Simulation summary

## HfZrNbN3 (space group P21/m)
revPBE results
unit cell volume: 141.5 Å³
number of atoms in the cell: 12
volume per atom: 11.79 Å³

## K2ZnH2Te (space group Pmmn, #59)
r²SCAN+rVV10 results
unit cell volume: 299.3 Å³
number of formula units Z: 2

## Cs6OBr4 (space group R-3c, #167)
PBEsol results
unit cell volume (hexagonal axes): 2735 Å³
number of formula units Z: 6
volume per atom: 41.44 Å³

## Sn2Se3S (space group Pmmn, #59)
r²SCAN+rVV10 results
unit cell volume: 340.9 Å³
number of formula units Z: 2